First-principles data

Task: estimate the r2SCAN meta-GGA result for Ru3Mn [P6_3/mmc, hexagonal].
Answer: cell volume V (Z = 2) 107.8 Å³

Q: What does PBEsol+U give for NiLiO6Cl [P312, trigonal]?
A: The cell volume V is 85.20 Å³ and the number of atoms in the cell is 9.

Q: What does DFT (PBEsol) give for Al5InSbAs5 [Pmm2, orthorhombic]?
A: The cell volume V (12 atoms) is 296.3 Å³.

Task: estimate the MACE-MPA-0 (machine-learned potential) result for GaCdSc [P-6m2, hexagonal].
Answer: cell volume V (3 atoms) 60.01 Å³ and volume per atom 20.00 Å³

Q: What does rigid-ion Morse (force field) give for ZnMg4O5 [Immm, orthorhombic]?
A: The cell volume V is 188.6 Å³, the number of formula units Z is 2 and the volume per atom is 9.432 Å³.

Task: estimate the r2SCAN meta-GGA result for PbPd2Y2 [P4/mbm, tetragonal].
Answer: cell volume V 224.3 Å³, number of formula units Z 2 and volume per atom 22.43 Å³

Task: estimate the DFT (PBEsol) result for Cd2PdK2Cl8 [C2/m, monoclinic].
Answer: cell volume V (26 atoms) 651.1 Å³

Q: What does r2SCAN meta-GGA give for Cu3Ag2Ni [P2/m, monoclinic]?
A: The cell volume V is 79.28 Å³ and the number of atoms in the cell is 6.

Q: What does r2SCAN meta-GGA give for Li2B2S5 [Fmm2, orthorhombic]?
A: The cell volume V is 730.1 Å³ and the number of formula units Z is 4.

Q: What does vdW-DF3-opt1 give for SnPdSc [F-43m, cubic]?
A: The cell volume V is 253.6 Å³ and the number of formula units Z is 4.

Q: What does MACE-MPA-0 (machine-learned potential) give for Pd2Ni7 [P-62m, hexagonal]?
A: The cell volume V (Z = 1) is 109.3 Å³ and the volume per atom is 12.14 Å³.

Q: What does r2SCAN+U give for Nb2Mn2Ba4O11 [C2/m, monoclinic]?
A: The cell volume V is 557.5 Å³ and the number of formula units Z is 2.